ThNiBeSi2 (space group I-4m2) by r2SCAN meta-GGA → total magnetic moment per formula unit 0.00 μB